According to mBEEF, UFeSn (P-62m) (remark: doubtful; another spin order may be lower) has a magnetic moment per formula unit of 1.18 μB.

According to hybrid DFT (HSE06), BiSbTe (Pnma) has a magnetic moment per formula unit of 0.00 μB.

According to DFT (r2SCAN), Ga7Ta8ReF48 (P1) (remark: the magnetic order is undecided) has a magnetic moment per formula unit of 6.00 μB.

At the DFT (r2SCAN) level, ZrTaO4 (P21/c) shows a magnetic moment per formula unit of 0.54 μB.

According to DFT (r2SCAN), GdRuPd (Imma) (remark: another spin order may be lower) has a magnetic moment per formula unit of 7.01 μB.

According to hybrid DFT (HSE06), Mn3Ga2Al2 (C2/m) (remark: other calculations of this phase find no net moment) has a magnetic moment per formula unit of 9.87 μB.

At the DFT (r2SCAN) level, Y2CdGe2 (P4/mbm) shows a magnetic moment per formula unit of 0.00 μB.

At the DFT (r2SCAN) level, SrPtAl4 (Pmma) shows a magnetic moment per formula unit of 0.00 μB.

At the DFT (r2SCAN) level, ScNi4As2 (P42/mnm) shows a magnetic moment per formula unit of 0.00 μB.

According to DFT (r2SCAN), Co4Se3S5 (R3) has a magnetic moment per formula unit of 4.00 μB.

At the HSEsol level, NaAg15Al16Te8Se24 (P1) shows a magnetic moment per formula unit of 0.00 μB.

At the OFR2 level, Cr2HgN (Pmmn) (remark: another spin order may be lower) shows a magnetic moment per formula unit of 2.37 μB.

According to hybrid DFT (HSE06), MnPd3O6 (Cmmm) (remark: other calculations of this phase find no net moment) has a magnetic moment per formula unit of 5.0 μB.

At the DFT (r2SCAN) level, Ti3C (R-3) shows a magnetic moment per formula unit of 0.00 μB.

At the DFT (r2SCAN) level, Y3Fe2In (P4/mmm) (remark: doubtful: it relaxed to a cell whose proportions differ from the given one's by over 8%; another spin order may be lower) shows a magnetic moment per formula unit of 3.72 μB.

At the r²SCAN+rVV10 level, Mg5P2Te2 (P42/nmc) shows a magnetic moment per formula unit of 0.00 μB.

At the DFT (r2SCAN) level, BaZn3O4 (I-42m) shows a magnetic moment per formula unit of 0.00 μB.

At the DFT (r2SCAN) level, Ni4SnGe3 (P21/m) shows a magnetic moment per formula unit of 0.00 μB.

According to DFT (r2SCAN), YNiIrGe2 (I-4m2) has a magnetic moment per formula unit of 0.00 μB.

At the hybrid DFT (HSE06) level, BeInAlSiN4 (Pc) shows a magnetic moment per formula unit of 0.00 μB.

At the DFT (r2SCAN) level, SnFeH (Pmma) (remark: another spin order may be lower) shows a magnetic moment per formula unit of 1.94 μB.

According to DFT (PBEsol), CuHfO3 (R-3) (remark: another spin order may be lower) has a magnetic moment per formula unit of 1.0 μB.

According to r²SCAN+rVV10, Cs3PaPu2Se6 (C2/m) has a magnetic moment per formula unit of 12.0 μB.

According to DFT (r2SCAN), ThIrSi (I41md) has a magnetic moment per formula unit of 0.00 μB.